IrY4SeS2 (P2/m) | r2SCAN meta-GGA | resistivity times mean free path along worst axis: 21.6 ×10⁻¹⁶ Ω m²
VMn2Fe (Fm-3m), (210) surface | r2SCAN meta-GGA | surface energy: 1.99 J/m²
GaSb, Zn_Ga-V_Sb | HSE06 hybrid DFT (remark: the host may rearrange around Zn_Ga–v_Sb(-2)) | transition level above valence band (0/-2): 0.55 eV | transition level below conduction band (0/-2): 0.21 eV
orthorhombic GeSe (100)/rhombohedral Ga2O3 (10-11) interface | r2SCAN+rVV10 | work of separation: 0.51 J/m² | shortest distance across: 1.95 Å | interface dipole: -0.44 eV
PuAcNa2Se4 (P2/m) | r2SCAN+rVV10 | site moments (Pu): 4.85 μB
Cd2Ge2AsP3 (C2), conduction electrons | HSE06 with spin–orbit coupling | Seebeck coefficient at 900 K (doping 1e+18 per cm³): -387 μV/K | Seebeck coefficient at 900 K (doping 1e+19 per cm³): -222 μV/K | Seebeck coefficient at 900 K (doping 1e+20 per cm³): -171 μV/K
Sr2GeF8 (C2/m), positive charge carriers (holes) | HSE06 with spin–orbit coupling | highest power factor over relaxation time (300 K): 16 ×10¹⁰ W/(m K² s) | highest power factor over relaxation time (600 K): 16 ×10¹⁰ W/(m K² s) | highest power factor over relaxation time (900 K): 17 ×10¹⁰ W/(m K² s)
Si (111)/NiSi2 interface, with interfacial Ca | r2SCAN meta-GGA | interface energy: 0.53 J/m²